compound; space group; method; result
triclinic C16H12MnN2O4; P-1; r²SCAN+rVV10; "elastic stiffness C44 13.9 GPa; elastic stiffness C55 17.1 GPa; elastic stiffness C66 10.2 GPa; elastic stiffness C14 2.3 GPa; elastic stiffness C15 -4.1 GPa; elastic stiffness C16 0.6 GPa"
rhombohedral FeMg2AsO6; R3; r²SCAN+U shifted to the HSE06 gap; "ordinary refractive index at 589 nm 2.04; refractive index nc at 589 nm 2.02"